tetragonal GaMg2CuS4 [I-42m, #121] was studied in r2SCAN, where its unit-cell volume (16 atoms) equals 328.6 Å³ and its volume per atom equals 20.54 Å³.